{"formula": "O₉P₃Sc", "sg": "No. 9", "xc": "r²SCAN", "C46 [GPa]": 4.4}